Calculated properties

Calculations on CGaNb₂ MAX phase [P6₃/mmc] with r2SCAN meta-GGA yield a thermal pressure coefficient along the a axis at 300 K of 3.8 MPa/K, a temperature derivative of thermal pressure in the b direction at 300 K of 3.8 MPa/K and a thermal pressure coefficient along the c axis at 300 K of 3.9 MPa/K.

With PET-OMat-S (machine-learned potential), we obtain for Ba2SbAs3Bi2 [P1] a mean atomic volume of 34 A^3/atom.